{"formula": "La2YInO6", "sg": "P21/c", "xc": "r2SCAN meta-GGA", "field gradient Vzz (In) [×10²¹ V/m²]": 3.51, "field gradient's asymmetry (In)": 0.71, "quadrupole coupling size (In) [MHz]": 65.5, "highest NQR line (In) [MHz]": 10.5}
{"formula": "VFeCo2", "sg": "P4/mmm", "xc": "r2SCAN meta-GGA", "field gradient Vzz (V) [×10²¹ V/m²]": 0.81, "field gradient's asymmetry (V)": 0.00, "quadrupole coupling size (V) [MHz]": 1.02, "highest NQR line (V) [MHz]": 0.218, "field gradient Vzz (Fe) [×10²¹ V/m²]": -0.10, "field gradient's asymmetry (Fe)": 0.00}